DFT results

## Ba3Si8Sr (R32)
PET-MAD-S 1.6 (machine-learned potential) results
conventional cell volume (hexagonal axes): 893.3 Å³
number of formula units Z: 3

## MoRu2Zr (I4/mmm)
r2SCAN+rVV10 results
conventional cell volume: 126.6 Å³
number of atoms in the cell: 8

## HfNbWC2 (R3m)
HSEsol results
conventional cell volume (hexagonal axes, 15 atoms): 189.8 Å³

## BeIrNb (Pnma)
r2SCAN meta-GGA results
conventional cell volume: 160.9 Å³
number of atoms in the cell: 12

## BaBi3 (C2/m)
r2SCAN meta-GGA results
conventional cell volume (16 atoms): 612.8 Å³

## Ta5Mo3 (P4/mmm)
optB86b-vdW results
conventional cell volume (8 atoms): 135.1 Å³
volume per atom: 16.88 Å³

## Ba2MgSr (P4mm)
MACE-MPA-0 (machine-learned potential) results
conventional cell volume: 199.0 Å³
number of atoms in the cell: 4
volume per atom: 49.75 Å³

## Pt4Ta (I4/m)
HSEsol results
conventional cell volume: 151.4 Å³
number of atoms in the cell: 10

## CNRb (Pmmn)
HSE06 hybrid DFT results
conventional cell volume (Z = 2): 161.1 Å³
volume per atom: 26.86 Å³

## N6Nb2TiZr3 (C2/m)
r2SCAN+D3(BJ) results
conventional cell volume (24 atoms): 266.4 Å³
volume per atom: 11.10 Å³

## Bi4CaO8Sr (Cm)
rVV10 results
conventional cell volume (28 atoms): 503.0 Å³

## Zr2AlN (P63/mmc)
r2SCAN meta-GGA results
conventional cell volume (8 atoms): 131.3 Å³

## LaAg5In2 (P1)
r2SCAN meta-GGA results
conventional cell volume (56 atoms): 1192 Å³

## Cu2NiO4Si (P2/m)
PET-OMat-S (machine-learned potential) results
conventional cell volume (8 atoms): 82.58 Å³
volume per atom: 10.32 Å³

## AlPOS3 (P1)
r2SCAN meta-GGA results
conventional cell volume (6 atoms): 125.9 Å³

## Cd5Cu (P-3m1)
optPBE-vdW results
conventional cell volume (6 atoms): 128.0 Å³